According to HSE06, monoclinic CuFeO<sub>6</sub>Sm<sub>2</sub> (P2<sub>1</sub>/c) (remark: 4f levels left out) has a calculated E<sub>g</sub> (direct) of 1.93 eV.
According to HSE06, tetragonal AsCe<sub>2</sub>NO (I-4m2) has a calculated E<sub>g</sub> (direct) of 0.75 eV.
According to HSE06, rhombohedral AsBO<sub>3</sub> (R3c) has a calculated E<sub>g</sub> (direct) of 5.37 eV.
According to PBE, monoclinic F<sub>7</sub>TlY<sub>2</sub> (P2<sub>1</sub>/m) has a calculated E<sub>g</sub> (direct) of 3.64 eV.